Calculations on ordered K<sub>1.25</sub>Na<sub>0.75</sub>O [P-43m, No. 215] with DFT-PBEsol yield a highest zone-center phonon frequency of the computed cell of 350.1 1/cm.
With DFT-PBEsol, we obtain for alpha-Mg a highest zone-center phonon frequency of the computed cell of 257.2 1/cm.
With PBE+D3(BJ), we obtain for In1 Sn3 [I4/mmm, No. 139] a highest zone-center phonon frequency of the computed cell of 111.1 1/cm.
With SevenNet-0 (machine-learned potential), we obtain for Ba1 S1 Te2 [P-42<sub>1</sub>m, No. 113] a highest zone-center phonon frequency of the computed cell of 257.4 1/cm.
With PET-OMat-S+D3(BJ) (machine-learned potential), we obtain for Al1 Ga1 N6 Sc2 Y2 [C2, No. 5] a highest zone-center phonon frequency of the computed cell of 644.2 1/cm.
With DFT-PBEsol, we obtain for galena (PbS) [Fm-3m] (remark: doubtful) a highest zone-center phonon frequency of the computed cell of 120.5 1/cm.
Calculations on BaPb3Se4 [Pm-3m] with DFT-PBE (remark: doubtful) yield a highest zone-center phonon frequency of the computed cell of 157.1 1/cm.